DFT results

Crystal	Space group	Method	Theoretical minimum direct energy gap [eV]
RaBiO2Cl	Cmcm, orthorhombic	HSE06	4.19